Simulation summary

monoclinic ZrTa2VSi2 [Cm] was studied in DFT-PBEsol, where its electronic density of states near the Fermi level (within about 0.2 eV) equals 0.736 states/eV per atom, its G_Hill equals 115.8 GPa, its Young's modulus (Voigt–Reuss–Hill average) equals 288.6 GPa, its ρ0λ averaged over transport directions equals 13.08 10⁻¹⁶ Ω m², its Voigt-Reuss-Hill Poisson ratio ν_VRH equals 0.246 and its polycrystalline longitudinal elastic wave velocity vl equals 5.919 km/s.